At the DFT-LDA level, Sc2SnSb (R-3m) shows a lowest zone-centre optic mode frequency (negative when imaginary) of 112.5 cm⁻¹.

According to r2SCAN meta-GGA, NiIr2Zn3 (Cmmm) has an unscreened plasma frequency of 5.73 eV, a root mean square (RMS) electron velocity on the Fermi surface of 6.52 ×10⁵ m/s, a bulk resistivity × electron mean free path of 10.6 ×10⁻¹⁶ Ω m², a lowest Drude plasma frequency of 5.28 eV, a largest intraband plasma frequency of 6.00 eV and a ρ_0λ along the best axis of 9.78 ×10⁻¹⁶ Ω m².

At the r2SCAN meta-GGA level, rhombohedral AuCNS (R3m) shows a lowest zone-centre optic mode frequency (negative when imaginary) of -88.70 cm⁻¹, a one-third of the trace of the high-frequency dielectric tensor of 4.753 and a n_∞ (orientational average) of 2.180.

According to r2SCAN with spin–orbit coupling, cubic Ba4GeAs4 (P-43n) has a valence-band spin splitting of 0.00 meV and a CB spin splitting of 0.00 meV.

At the optPBE-vdW level, Bi replacing Te (next to 3 Ag and 1 Te) in triclinic Ag2Te2S (P-1) (1-in-12 replacement) shows a density of states N(E) averaged over approximately E_F ± 0.4 eV of 0.388 states/eV per atom.

At the r2SCAN meta-GGA level, hexagonal Zn2AuMg3Y3 (P-62m) shows an interband imaginary permittivity ε″ at 0.5 eV of 64, an interband imaginary permittivity ε″ at 0.75 eV of 40, an interband imaginary permittivity ε″ at 1 eV of 29, an interband imaginary permittivity ε″ at 1.25 eV of 25, an interband imaginary permittivity ε″ at 1.5 eV of 26 and an interband imaginary permittivity ε″ at 2 eV of 19.

According to r2SCAN meta-GGA, monoclinic ZnTi3C (C2/m) has a principal component of the electric field gradient at the zinc site of -2.89 ×10²¹ V/m², a η_Q(Zn) of 0.55, a magnitude of the Zn quadrupole coupling constant of 8.54 MHz, a highest-frequency Zn NQR line of 2.43 MHz, a principal component of the electric field gradient at the carbon site of 0.74 ×10²¹ V/m² and a η_Q(C) of 0.52.

At the r2SCAN meta-GGA level, tetragonal Zn2TeS (P-4m2) (T = 300 K) shows a frequency at 50% cumulative lattice thermal conductivity for 100 nm grains of 52 cm⁻¹ and a frequency at 90% cumulative lattice thermal conductivity for 100 nm grains of 100 cm⁻¹.